Computed values

We ran r²SCAN with HSE06 band edges on amorphous ZrO₂ with a crystalline Hf₃MoN₄ metal gate (remark: a learned potential made the glass; doubtful) and found that its p-type Schottky barrier height is 4.278 eV.

When amorphous HfO₂ with a largely disordered VZr metal gate, with 7 O/nm² at the interface is calculated with r²SCAN with HSE06 band edges (remark: a learned potential made the glass; doubtful), the p-type Schottky barrier height is 4.418 eV.

We ran r²SCAN with HSE06 band edges on crystalline NbC on amorphous HfO2 (remark: a learned potential made the glass; doubtful) and found that its p-type Schottky barrier height is 3.817 eV.

When a film of hexagonal Hf₅Ge₃ (10-10) on orthorhombic Bi₂GeO₅ (110) is calculated with r²SCAN+rVV10 with HSE06 band edges (remark: this method failed a lab check: a barrier's change between two metals on one substrate), the p-type Schottky barrier height is 2.90 eV.

When amorphous ZrO₂ with a crystalline Mo₃WN₄ metal gate, with 2 O/nm² at the interface is calculated with r²SCAN with HSE06 band edges (remark: a learned potential made the glass; doubtful), the p-type Schottky barrier height is 3.697 eV.

We ran r²SCAN with dielectric-dependent hybrid r²SCAN band edges on a film of amorphous Si₃N₄ on Si (111) (remark: this method missed its lab check) and found that its valence band step from Si₃N₄ to Si is 2.17 eV and its IPE barrier Φe is 2.64 eV. Experiment gives the interface of Si with Si3N4 (amorphous) a valence band offset of 1.95 eV (in size, film, (001) face, face is that of the Si substrate).

We ran r²SCAN with HSE06 band edges on Mo3Pd on amorphous HfO2 (remark: a learned potential made the glass; doubtful) and found that its p-type Schottky barrier height is 3.777 eV.

When a film of epitaxial CaF₂ on Si (111) is calculated with r²SCAN with HSE06 band edges (remark: doubtful; this method failed its lab check), the valence band step from CaF₂ to Si is 6.94 eV.